PBE run on tetragonal ZnBaSbAs in P4/nmm, no. 129 finished: net magnetic moment per formula unit = 0.00 μB